| compound | space group | case | method | result |
|---|---|---|---|---|
| RhZr$_{2}$Hf | Cmcm, no. 63 | - | r²SCAN | bulk modulus B$_{0}$ 113 GPa |
| (10-1) TeSeO surface | P2$_{1}$/m, no. 11 | Te termination above O, from the bulk band edges | r²SCAN+rVV10 | E$_{vac}$ − E$_{VBM}$ 5.5 eV |